Simulation summary

KEuSiS4 (space group P2_1), at 300 kelvin by DFT (r2SCAN) -> median speed (heat carriers along the best direction) 1.7 km/s, median lifetime (heat carriers along the best direction) 6.5 ps
AgRu(SO4)2 (space group C2/m), at 300 kelvin by DFT (r2SCAN) -> median speed (heat carriers) 2.2 km/s
Ca5GeBr12 (space group C2/m), at 300 kelvin by r²SCAN+rVV10 -> median speed (heat carriers along the best direction) 1.5 km/s, median lifetime (heat carriers along the best direction) 7.1 ps
CrPSeS3 (space group C2/m), at 300 kelvin by r²SCAN+rVV10 -> median speed (heat carriers along the best direction) 2.6 km/s, median lifetime (heat carriers along the best direction) 26 ps
GeAs (space group R3m), at 600 K by r²SCAN+rVV10 -> median speed (heat carriers along the best direction) 2.0 km/s, median lifetime (heat carriers along the best direction) 24 ps
LaAuOSe (space group Cmme), at 300 kelvin by DFT (r2SCAN) -> median speed (heat carriers along the best direction) 1.5 km/s, median lifetime (heat carriers along the best direction) 5.4 ps
Sr2ZnAsN (space group P21/m), at 300 K by DFT (r2SCAN) -> median speed (heat carriers along the worst direction) 1.6 km/s, median lifetime (heat carriers along the worst direction) 14 ps
La3SbO4Cl4 (space group Pmm2), at 300 kelvin by DFT (r2SCAN) -> median speed (heat carriers along the worst direction) 1.6 km/s, median lifetime (heat carriers along the worst direction) 11 ps
ReO3F (space group P2/c), at 300 kelvin by r²SCAN+rVV10 -> median speed (heat carriers along the worst direction) 0.93 km/s, median lifetime (heat carriers along the worst direction) 11 ps
RbDyO2 (space group R-3m), at 300 kelvin by DFT (r2SCAN) -> median speed (heat carriers along the worst direction) 1.6 km/s, median lifetime (heat carriers along the worst direction) 12 ps
AgRuTeO6 (space group P-31c), at 600 kelvin by DFT (r2SCAN) -> median speed (heat carriers along the best direction) 2.2 km/s, median lifetime (heat carriers along the best direction) 4.1 ps
AgNiPd2O6 (space group C2/m), at 300 kelvin by r²SCAN+U -> median speed (heat carriers along the best direction) 2.7 km/s, median lifetime (heat carriers along the best direction) 3.5 ps